First-principles data

Task: estimate the HSE06 result for LaIrGa₃ (#107).
Answer: cell volume per atom 20.0 Å³/atom

Q: What does r²SCAN give for CaMg₄Zn (#194)?
A: The cell volume per atom is 23.4 Å³/atom.